Computed values

According to HSE, a thin film exposing the (010) face of CdMgTe<sub>3</sub>Zn (approximately 9 Å thick, indexed in the ordered unit cell, with S on the outermost Te sites) has a CBM depth below vacuum of 3.74 eV.
According to r2SCAN + SOC, C2H4N8O2Rb2 [P21/c] has a r2SCAN-calculated gap including spin-orbit effects of 4.44 eV.
At the r2SCAN+rVV10 level, C<sub>10</sub>H<sub>12</sub>Cl<sub>2</sub>CuO<sub>6</sub> [C2/c, monoclinic] shows a stiffness matrix element C<sub>46</sub> of 0.5 GPa.
According to r²SCAN, AlN [P42/mnm] (at 600 K) has a lattice thermal conductivity along the a axis of 81 W/m-K, a b-axis lattice thermal conductivity of 81 W/m-K and a lattice part of the thermal conductivity along c of 120 W/m-K.